When Na$_{2}$KP (space group Pmmn) is calculated with the Bethe-Salpeter equation for an X-ray absorption spectrum (on r²SCAN's bands), the X-ray absorption cross section at the first maximum of the phosphorus K edge from the Bethe–Salpeter equation is 0.26 Mb.
We ran r²SCAN+rVV10 with HSE06 band edges on I-42d CuInS2(101) on Fd-3m Si(100), fit 4 and found that its valence-band edge of CuInS$_{2}$ above that of Si is -0.140 eV and its conduction-band edge of CuInS$_{2}$ above that of Si is -0.0671 eV. Experimentally, the interface of Si with CuInS2 has a valence band offset of 0.08 eV (in size, core-level XPS).
We ran DFT-r2SCAN on SrBe3O4 (space group P-62c) and found that its ΔH$_{f}$ is -2.99 eV atom⁻¹.
When Mn12N5 (space group P-31m) is calculated with DFT-r2SCAN, the magnetic moment per atom is 0.01 μB per atom.
We ran DFT-r2SCAN on Pd$_{6}$Y$_{2}$P (space group Fm$\bar{3}$m) and found that its absorptive part of the interband relative permittivity at 3 eV is 11 and its absorptive part of the interband relative permittivity at 5 eV is 7.0.
We ran DFT-r2SCAN on GaCoHf$_{4}$ (space group P4/mcc) and found that its magnetic moment per atom is 0.00 μB per atom.
We ran DFT-r2SCAN on full-Heusler Fe2TaAl (space group Fm-3m) and found that its c$_{v}$ at 298 K is 0.272 J g⁻¹ K⁻¹.
We ran r²SCAN with HSE06 band edges on Dy on Mg's site in brannerite-type MgV2O6 (space group C2/m) (in the growth that favours it most) (remark: further charges may be stable) and found that its formation energy at the VBM for charge state +1 is -1.92 eV and its formation energy at the VBM for charge state 0 is 1.20 eV.
We ran DFT-r2SCAN on In$_{3}$Pt$_{4}$Ba$_{2}$ (space group Cmce) and found that its 5d-projected local density of states at the Fermi level per eV per barium atom is 0.36, its 5d-projected local density of states at the Fermi level per eV per platinum atom is 0.23, its 5s-projected local density of states at the Fermi level per eV per indium atom is 0.072 and its 5p-projected local density of states at the Fermi level per eV per indium atom is 0.40.
When C$_{12}$H$_{9}$Cl$_{2}$N$_{5}$OZn$_{2}$ (space group C2/c) is calculated with r²SCAN+rVV10, the electron effective mass is 12.00 m_0.
We ran r²SCAN and r²SCAN+rVV10 on Mg$_{3}$LaSb$_{3}$ (space group R$\bar{3}$) and found that its highest longitudinal-optic (LO) polar mode frequency is 266 cm-1.
When orthorhombic Ni$_{2}$Si(001) covered by orthorhombic FeAl$_{3}$Si$_{2}$(001) is calculated with r²SCAN+rVV10, the interface separation energy is 3.73 J/m^2, the d$_{min}$ (film–substrate) is 2.27 Å and the contact potential difference is -0.0389 eV.
When Si$_{2}$Se$_{3}$O (space group C2) is calculated with DFT-PBEsol, the orientationally averaged electronic relative permittivity ε$_{r}$,∞ is 5.545 and the zero-frequency electronic refractive index (directional average) is 2.355.
When Al$_{2}$CaO$_{4}$ (space group P2$_{1}$/c) is calculated with r²SCAN + spin-orbit coupling, the hole-band spin splitting is 0.00 meV, the spin-splitting coefficient α$_{VB}$ is 0.00 eV Å, the SOC-induced conduction-band spin splitting is 0.00 meV and the k-linear conduction-band spin-splitting coefficient is 0.00 eV Å.
When K$_{4}$SeS$_{3}$ (space group P3m1) is calculated with PET-OMAD-S (machine-learned potential), the isotropic aggregate V$_{S}$ is 2.050 km s⁻¹ and the Debye temperature derived from elastic moduli is 218.3 K.
We ran DFT-HSE06 on Ce$_{2}$LiO$_{2}$S$_{2}$ (space group C2/m) and found that its calculated band-gap energy is 0.25 eV.